[r2SCAN meta-GGA] YGaSi in P63/mmc: cell volume V = 235.1 Å³, number of formula units Z = 4
[r2SCAN meta-GGA] InAl3As4 in P2/m: cell volume = 155.7 Å³, number of atoms in the cell = 8